Calculated properties

BiSc(PO4)2 (space group P-3m1) by r2SCAN -> energy of formation -2.5 eV/atom
Sr2PdZn2P3 (space group P6_3/mmc) by r2SCAN -> mean Bader charge (Sr) 1.43 e, mean Bader charge (Pd) -0.54 e, mean Bader charge (Zn) 0.63 e, mean Bader charge (P) -1.20 e